| Formula | Symmetry | Case | Method | Remark | Surface energy [J/m²] |
|---|---|---|---|---|---|
| (102) SnMg2SiN4 surface | I-42m, tetragonal | - | r2SCAN+rVV10 | - | 2.10 |
| (211) cubic YOF surface | F-43m, cubic | - | r2SCAN | - | 1.24 |
| Cs2SrI4 | Pbam | (101) surface | r2SCAN | - | 0.16 |
| (0001) Nb4Sr5O15 surface | P-3m1, trigonal | - | r2SCAN | - | 0.90 |
| (0001) Pt2LaB surface | P6222, hexagonal | terminated by half a plane of B, with LaPt2 beneath | r2SCAN | - | 1.33 |
| (010) CoTiP surface | Pnma, orthorhombic | 3.5 Å thick film | MS1 | doubtful: it includes the strain energy of another functional's geometry | 2.58 |
| (010) Ir2TaYSb2 surface | Pmn21, orthorhombic | - | r2SCAN | - | 1.37 |
| (010) Sc2Se3 surface | Pnma, orthorhombic | - | r2SCAN+rVV10 | - | 0.69 |